Simulation summary

[r2SCAN+rVV10] WSi2(110) deposited on PbTi3O7(001): shortest distance across = 1.70 Å, interface dipole = -0.55 eV
[r2SCAN+rVV10] TiSi(001) deposited on SrS(100), coincidence cell 2: shortest distance across = 2.57 Å, interface dipole = 1.24 eV
[r2SCAN+U] Mn3OF5 in Cmmm: field gradient Vzz (O) = -9.77 ×10²¹ V/m², field gradient's asymmetry (O) = 0.19, quadrupole coupling size (O) = 6.05 MHz, highest NQR line (O) = 1.80 MHz
[r²SCAN] Au6MnGe in I4/mmm: resistivity times mean free path along worst axis = 17.0 ×10⁻¹⁶ Ω m², spin polarisation of current = 14 %
[r²SCAN] Cr2AgPmO8 in I-4m2 (remark: 4f levels left out): energy above hull = 0.0 meV/atom, density = 4.80 g/cm³
[r2SCAN+SOC] GaIrLi2 in F-43m (remark: The undoped crystal's own electrons and holes change the coefficient by 10 μV/K or more up to 10²¹ per cm³ at 300 K, up to 10²¹ at 600 K and up to 10²¹ at 900 K, and the second set's often at heavier doping and lower temperature too. Those values, of which some even have their sign reversed, hang on the overlap, and on giving electrons and holes the same relaxation time. HSE06 gives these bands no gap): undoped Seebeck coefficient (300 K) = -5 μV/K, undoped Seebeck coefficient (600 K) = -9 μV/K, undoped Seebeck coefficient (900 K) = -13 μV/K
[r2SCAN+rVV10] NpCs2Se3 in C2/m: mean Bader basin volume (Cs) = 38.7 Å³, mean Bader basin volume (Np) = 21.4 Å³, mean Bader basin volume (Se) = 38.9 Å³
[r²SCAN] TaScO4 in Pnc2: mean phonon frequency (Sc) = 276 cm-1, mean phonon frequency (Ta) = 177 cm-1, mean phonon frequency (O) = 456 cm-1
[r2SCAN+rVV10] AlFeLa in P4/nmm: volume = 21.7 Å³/atom
[r²SCAN] Ni6CoTa2 in C2/m: resistivity times mean free path along worst axis = 27.9 ×10⁻¹⁶ Ω m²
[r²SCAN] NbHfO4 in I41md, (1 0 0) surface plane: surface ionization energy = 4.05 eV
[r2SCAN+rVV10] F-43m InP(110) on I-42d CuGaS2(110): work of separation = 0.620 J/m², shortest distance across = 2.19 Å, interface dipole = -0.189 eV
[HSE] monoclinic HfO2 in P21/c, Ca–Ca complex (Ca_Hf–Ca_Hf) (remark: the host may rearrange around Ca_Hf–Ca_Hf(-1); the host may rearrange around Ca_Hf–Ca_Hf(-2)): transition level above valence band (-1/-2) = 1.10 eV, transition level below conduction band (-1/-2) = 4.58 eV
[r²SCAN] Zn5RuTi6 in Cmmm: shear modulus = 65.1 GPa, Young's modulus = 169 GPa, Poisson ratio = 0.30, density = 6.57 g/cm³, hydrostatic bulk modulus = 139 GPa, universal anisotropy index = 1.9
[r²SCAN] Pt24Mn7Th in P4/mmm: calculated band gap = 0.00 eV
[r²SCAN] VHoB4 in Pbam: absorption of a small sphere in water (400 to 700 nm) = 14 μm²/μm³, absorption of a small sphere in water (700 to 1350 nm) = 5.0 μm²/μm³